Simulation summary

When Rb4AuBr2Cl (P2/m) is calculated with DFT (LDA), the volume of the unit cell is 279.2 Å³ and the number of atoms in the cell is 8.